{"compound": "Ba3Eu3Ca2Mg4", "space_group": "I4/mmm", "method": "PBEsol", "remark": "not the ground state", "unit cell volume (Z = 2) [Å³]": 920.5}
{"compound": "In3PAs2", "space_group": "P3m1", "method": "PBE", "cell volume V [Å³]": 171.2, "number of formula units Z": 1}